Calculated properties

Within HSE06, Fe₂YBr₈ (Cm) is found to have a magnitude of the largest Fe magnetic moment within atomic spheres of 3.89 μ_B and a magnitude of the largest Br magnetic moment within atomic spheres of 0.20 μ_B.
Mn₃O₅F (P2/m) was studied in HSE06, where its magnitude of the largest Mn magnetic moment within atomic spheres equals 3.16 μ_B and its magnitude of the largest O magnetic moment within atomic spheres equals 0.10 μ_B.